{"formula": "SrPb4Se5", "sg": "Immm", "xc": "r²SCAN+rVV10", "electron density of states mass [m_e]": 1.2, "effective density of conduction states at 300 K [per cm³]": 3.1e+19, "distance to the next conduction band [eV]": 0.14, "hole mass [m_e]": 0.25, "hole density of states mass [m_e]": 0.38, "effective density of valence states at 300 K [per cm³]": 6e+18}
{"formula": "NaIrF6", "sg": "R-3", "case": "+1.5% uniaxial strain along [1-100]", "xc": "PBEsol", "lowest optical phonon at the zone centre (negative if imaginary) [cm⁻¹]": 46.36}
{"formula": "Mo2InCuO8", "sg": "C2/c", "xc": "HSE06", "calculated band gap [eV]": 1.20}
{"formula": "Sc3Ru5Si2", "sg": "P4/mbm", "xc": "r²SCAN", "shear modulus [GPa]": 84.9, "Young's modulus [GPa]": 220, "Poisson ratio": 0.29, "density [g/cm³]": 7.50, "hydrostatic bulk modulus [GPa]": 176, "universal anisotropy index": 0.07}
{"formula": "ordered AlAs0.5P0.5", "sg": "P-4m2", "case": "V_As defect", "xc": "r²SCAN with HSE06 band edges", "remark": "further charges may be stable", "emission width at 300 K (hole capture at charge 0) [eV]": 0.41}
{"formula": "Pt2RhCr", "sg": "P4/mmm", "xc": "r²SCAN", "shear modulus [GPa]": 124, "Young's modulus [GPa]": 316, "Poisson ratio": 0.28, "density [g/cm³]": 15.8, "hydrostatic bulk modulus [GPa]": 237, "universal anisotropy index": 0.24}
{"formula": "RhMoTiHf", "sg": "F-43m", "xc": "r²SCAN", "reflectance (450 nm) [%]": 60, "reflectance (550 nm) [%]": 53, "reflectance (633 nm) [%]": 55, "reflectance (650 nm) [%]": 56}
{"formula": "AuCsSe3", "sg": "C2/c", "xc": "r²SCAN+rVV10 and r²SCAN", "strongest infrared line [cm-1]": 233, "strongest infrared line's intensity [km/mol]": 33.5, "total infrared intensity [km/mol]": 129, "highest polar longitudinal frequency [cm-1]": 237}